Compound; Space group; System; Theory; Result
W3MoTe2Se6; P3m1; -; r²SCAN+rVV10; "modulus of rigidity 36.2 GPa; Young's modulus 87.2 GPa; Poisson's ratio ν 0.20; crystal density 8.73 g/cm3; bulk modulus 38.2 GPa; universal elastic anisotropy index 3.7"
orthorhombic SrRh2SiGe; Fmm2; ordered Fmm2 structure; MACE-MPA-0 (machine-learned potential); formation energy -0.9 eV atom⁻¹